Crystal  Space group  Functional  Result
monoclinic C6H6CdCl2N4  P2_1/c, no. 14  r2SCAN+rVV10  unit cell volume 898.3 Å³; number of atoms in the cell 76
post-aragonite SrCO3  -  HSE06  conventional cell volume 118.9 Å³; number of atoms in the cell 10; volume per atom 11.89 Å³